Simulation summary

Sc12Ir3Br16 (#2) by r²SCAN+rVV10 → scandium 3d occupation number per atom 1.8, scandium 3d band centre (filled states only, Fermi level at zero) -2.75 eV, iridium 5d occupation number per atom 7.9, iridium 5d band centre (filled states only, Fermi level at zero) -3.02 eV, bromine 4p occupation number per atom 5.4, bromine 4p band centre (filled states only, Fermi level at zero) -4.54 eV
Ba5Ir4As4Br2F4 (I4/mmm) by r²SCAN+rVV10 → net magnetic moment μ 0.00 μ_B/atom
SrMgAg2 (R-3m) by r²SCAN → bulk modulus K 37 GPa
Cs3TeO4F (P-43m) by r²SCAN+rVV10 → calculated minimum direct band gap 3.79 eV, calculated SOC-corrected band gap 3.75 eV
SmP5O14 (#14) by r²SCAN → formation enthalpy -2.54 eV per atom
Y5AgSi2 (#140) by r²SCAN → ρλ along the worst axis 35.6 ×10⁻¹⁶ Ω m²
MgInSi (#11) by r²SCAN → closest Si–Si contact distance 2.38 angstrom, distance between the nearest indium and silicon atoms 2.70 angstrom, distance between the nearest magnesium and silicon atoms 2.74 angstrom
TaRu2Al (#225), using the TaCo2Al cell parameters by BLYP → frequency of the lowest Γ-point optical mode (negative values denote imaginary frequencies) 200.6 cm⁻¹
Mg5CuIn4 (#123) by r²SCAN → average Bader volume of Mg 7.6 Å³, average Bader volume of Cu 28.7 Å³, average Bader volume of In 36.3 Å³
YPd4ZnAl2 (#166) by r²SCAN → interband ε2 at 0.5 eV 92, interband ε2 at 0.75 eV 69, interband ε2 at 1 eV 32, interband ε2 at 1.25 eV 23, interband ε2 at 1.5 eV 18, interband ε2 at 2 eV 8.4
SrPd2In (#194) by GGA-PBEsol → frequency of the lowest Γ-point optical mode (negative values denote imaginary frequencies) 38.58 cm⁻¹
YLuNi4Sb2 (#164), superlattice, 2/2 stacking by PBEsol+DMFT → maximum PM-phase persistent d-shell moment 0.088 μ_B, largest instantaneous d-electron local moment 0.973 μ_B, quasiparticle mass enhancement factor m*/mb 1.289
wurtzite AlSb (P63mc) by r²SCAN+rVV10 → G-modulus 31.5 GPa, Young's modulus E 79.8 GPa, transverse contraction ratio 0.27, mass density 4.23 g/cc, bulk modulus B 57.3 GPa, elastic anisotropy index Aᵁ 0.25; vs lab value: AlSb (F-43m): shear modulus = 32.5 GPa (isotropic average), Young's modulus = 83 GPa (polycrystal, 298 K), bulk modulus = 58.17 GPa; AlSb (zincblende, F-43m): Poisson's ratio = 0.33, density = 4.22 g/cm³
CaTi4O8 (#2) by r²SCAN+U+rVV10 → bulk modulus K 93 GPa
IrPSe (#29), 600 K by r²SCAN → median mean free path Λ of thermal energy carriers 63 nm, v_median of heat-carrying phonons 3.1 km/s, τ_median of heat-conducting phonons 20 ps
KMgRuCl6 (P312) by r²SCAN+rVV10 → energy above hull (E_hull) 29 meV atom⁻¹, E_coh 3.53 eV per atom, mass density 2.68 g/cc
alpha-quartz-type GaAsO4 (P3121) by r²SCAN → maximum longitudinal piezoelectric modulus e 0.24 C/m2, maximum longitudinal piezoelectric strain constant 7.4 pC/N, maximum shear piezoelectric coefficient d 15.4 pC/N, magnitude of the hydrostatic piezoelectric coefficient dh 0.0 pC/N, largest longitudinal open-circuit electric field per unit uniaxial stress 128 mV m/N, largest squared electromechanical coupling coefficient for thickness vibration 1.9 %
La2CoNiSn4 (Amm2) by r²SCAN → bulk modulus K 78 GPa
amorphous La2Si2O7, interstitial H by HSE (remark: this method missed its lab check; a learned potential made the glass; only 3 of 6 sites gave a value) → site-to-site standard deviation of the vertical transition level (0 → +1) relative to the valence band maximum 0.91 eV
(10-10) Ca9Bi3N2 surface (#164) by r²SCAN → surface energy γ 0.64 J m-2
InAl3PSb3 (Pmm2) by HSE → calculated minimum direct band gap 1.126 eV, reciprocal of the direction-averaged inverse hole effective mass 0.200 m₀, polycrystalline shear modulus in the Voigt-Reuss-Hill approximation 32.62 GPa, E_VRH 82.70 GPa, Hill-averaged Poisson ratio 0.268, estimated Vickers hardness (empirical correlation) 4.926 GPa
Ag2MnSnS4 (#82), 300 K by r²SCAN → wavenumber below which vibrational modes carry 50% of the heat current 22 cm⁻¹, wavenumber below which vibrational modes carry 90% of the heat current 92 cm⁻¹
Zr5Pd3 (#47) by r²SCAN → relative change in magnetic moment per unit volumetric strain, (dM/M)/(dV/V) 0.44, bulk modulus B 130 GPa
Fe5Co4 (I4/mmm) by r²SCAN → real permittivity ε′ at 633 nm -1.7, absorptive part ε2 of the complex permittivity for 633 nm light 18
K2SrCdI6 (#146) by r²SCAN+rVV10 → average Bader volume of K 23.3 Å³, average Bader volume of Sr 20.4 Å³, average Bader volume of Cd 18.8 Å³, average Bader volume of I 55.2 Å³
Ba2CdIrO6 (#225) by HSE → calculated minimum direct band gap 2.16 eV
MgNbCu2 (#225) by HSE → atomic volume 14.9 A^3/atom
NaCrF6 (#62) by r²SCAN+U (remark: without LO-TO splitting) → maximum zone-center phonon frequency (no LO-TO splitting) 776 cm⁻¹
RbLiCoO3 (#63) by r²SCAN+U shifted to the HSE06 gap → calculated optical absorption onset relative to Eg 0.31 eV, threshold energy for direct absorption of 10 per micrometer 2.67 eV, linear absorption coefficient (direct transitions, 589 nm) 0.55 per μm, theoretical maximum power conversion efficiency of a 0.5 μm thick solar cell from direct absorption 18.7 %
Sr3AsClBr2 (#123) by MS-B86bl → formation enthalpy -1.94 eV per atom
Sr2AlSi2 (#12) by r²SCAN → elastic tensor component C11 76.1 GPa, elastic tensor component C12 23.8 GPa, elastic tensor component C13 25.8 GPa, elastic tensor component C22 90.3 GPa, elastic tensor component C23 29.6 GPa, elastic tensor component C33 101 GPa
KHoBeF6 (#11) by r²SCAN → average Bader volume of K 18.9 Å³, average Bader volume of Ho 12.0 Å³, average Bader volume of Be 1.3 Å³, average Bader volume of F 14.0 Å³